DFT results

AgMnSc2 in P4/mmm, no. 123
functional: r²SCAN with spin–orbit coupling
spin magnetisation: 0.48 T

Ga2Ir2CoMn2V in P-4m2, no. 115
functional: r²SCAN with spin–orbit coupling
spin magnetisation: 0.54 T